Simulation summary

Compound & Symmetry & Method & Result \\
\hline
Ga$_2$ZnSiN$_4$ & I$\bar{4}$2m, tetragonal & SCAN+rVV10 & unit-cell volume 171.7 Å³; number of atoms in the cell 16; volume per atom 10.73 Å³ \\
ordered CdSe$_{0.5}$Te$_{0.5}$ & C2, monoclinic & DFT-PBEsol & unit-cell volume (24 atoms) 746.8 Å³; volume per atom 31.12 Å³ \\
HfCo2Bi & Fm-3m & r²SCAN+rVV10 & unit-cell volume (16 atoms) 258.7 Å³ \\
PbZnCdO$_4$ & Pmma, orthorhombic & MACE-MPA-0+D3(BJ) (machine-learned potential) & unit-cell volume (14 atoms) 193.2 Å³ \\
IrSe$_2$ & Pnma, orthorhombic & DFT-PBE & unit-cell volume 485.8 Å³; number of atoms in the cell 24 \\
PdNa$_2$S$_2$ & Cmc2$_1$, orthorhombic & DFT (r2SCAN) & unit-cell volume (Z = 4) 398.6 Å³ \\
UAg$_2$Sr$_2$Se$_5$ & C2/m, monoclinic & r²SCAN+rVV10 & unit-cell volume 524.6 Å³; number of formula units Z 2 \\
TaVO5 & Cmcm & DFT (LDA) & unit-cell volume 457.8 Å³; number of formula units Z 4 \\